Calculated properties

With HSE, we obtain for Ba2PbS3 [P-3m1] (P-3m1 order with 33% unlike pairs) a theoretical band gap of 2.8 eV.
Calculations on Ba2Sr2Au4AsP3 [C2, monoclinic] with HSE yield a theoretical band gap of 0.0 eV.